Calculated properties

formula & space group & theory & result \\
\hline
AgIn2Sn & P4mm, #99 & HSE06 & cell volume 96.62 Å³; number of formula units Z 1; volume per atom 24.16 Å³ \\
ordered Ta0.5Nb0.5N & P-6m2, #187 & PBE & cell volume 43.96 Å³; number of atoms in the cell 4 \\
ordered LiBr0.25Cl0.75 & Pm-3m, #221 & LDA & cell volume (8 atoms) 130.5 Å³; volume per atom 16.31 Å³ \\
calcium nickel nitride & P4_2/mmc, #131 & r2SCAN & cell volume 87.54 Å³; number of formula units Z 2 \\
Ta & Im-3m & BLYP & cell volume (2 atoms) 37.57 Å³; volume per atom 18.78 Å³ \\
AuGaS2 & I-42d, #122 & PBEsol+SOC & cell volume 330.5 Å³; number of atoms in the cell 16 \\
Na3Ca2NbO6 & Fddd, #70 & PBEsol & cell volume (96 atoms) 1209 Å³ \\
Th2Fe2Co9Ni6 & R-3m & r2SCAN & cell volume (hexagonal axes) 734.7 Å³; number of formula units Z 3 \\